Formula	Space group	Method	Result
orthorhombic Li<sub>2</sub>BiNbO<sub>6</sub>	Amm2, #38	DFT (PBEsol)	unit cell volume (20 atoms) 302.5 Å³; volume per atom 15.13 Å³
Hf6Mo3Tl2In	Cmmm	r2SCAN meta-GGA	unit cell volume 482.9 Å³; number of formula units Z 2
β-quartz germania	-	DFT (PBEsol)	unit cell volume 148.0 Å³; number of formula units Z 3; volume per atom 16.45 Å³
tetragonal Sn<sub>2</sub>Al	I4/mmm, #139	PET-OMat-S (machine-learned potential)	unit cell volume 146.0 Å³; number of formula units Z 2
tetragonal Cd<sub>4</sub>Co	I4/m, #87	DFT (PBEsol)	unit cell volume (10 atoms) 180.5 Å³; volume per atom 18.05 Å³
YZrFe6B4	Pmmm	r2SCAN meta-GGA	unit cell volume 132.8 Å³; number of formula units Z 1
tetragonal BaMgBi<sub>2</sub>	I4/mmm, #139	r2SCAN meta-GGA	unit cell volume (Z = 4) 555.4 Å³; volume per atom 34.71 Å³
trigonal Ta<sub>5</sub>MoC<sub>3</sub>N<sub>3</sub>	P3m1, #156	DFT (PBEsol)	unit cell volume 126.2 Å³; number of formula units Z 1
monoclinic Pd<sub>2</sub>CuSn<sub>2</sub>	C2/m, #12	HSE12s	unit cell volume (10 atoms) 184.6 Å³
Li3CeAs2	P-3m1	r2SCAN meta-GGA	unit cell volume (6 atoms) 113.0 Å³; volume per atom 18.84 Å³
cubic Sr<sub>2</sub>TiGeO<sub>6</sub>	Fm-3m, #225	DFT (PBEsol)	unit cell volume 456.0 Å³; number of atoms in the cell 40
P2H9Cl7	P1	r2SCAN+D4	unit cell volume 334.4 Å³; number of atoms in the cell 18
MgTiN2	R-3m	DFT (PBEsol)	unit cell volume (hexagonal axes) 116.1 Å³; number of atoms in the cell 12
wurtzite gallium(III) arsenide	-	DFT-LDA	unit cell volume (4 atoms) 89.26 Å³
orthorhombic Rh<sub>5</sub>Ge<sub>3</sub>	Cmmm, #65	r2SCAN meta-GGA	unit cell volume 223.1 Å³; number of atoms in the cell 16; volume per atom 13.94 Å³
monoclinic Ca<sub>2</sub>Ir<sub>2</sub>Al	C2/c, #15	r2SCAN meta-GGA	unit cell volume (20 atoms) 416.8 Å³